We ran r2SCAN meta-GGA on GeS3Sc4 (Pmmm, #47) (spin-orbit: if heavy) and found that its logarithmic average phonon frequency ω_log is 22.1 meV, its defect-free London length λL calculated with r2SCAN, including the spin-orbit correction if any is 53 nm, its clean-limit coherence length (r2SCAN, with any SOC correction) is 2327 nm and its λ⟨ω²⟩ (r2SCAN, with any SOC correction) is 228 meV².